{"compound": "Ba2AlSn2", "space_group": "Ibam", "method": "DFT (r2SCAN)", "quadrupole coupling size (Al) [MHz]": 4.17, "highest NQR line (Al) [MHz]": 1.24, "field gradient Vzz (Sn) [×10²¹ V/m²]": 5.21, "field gradient's asymmetry (Sn)": 0.51}
{"compound": "GePrRu", "space_group": "P4/nmm, No. 129", "method": "DFT (r2SCAN)", "quadrupole coupling size (Ge) [MHz]": 3.16, "highest NQR line (Ge) [MHz]": 0.526}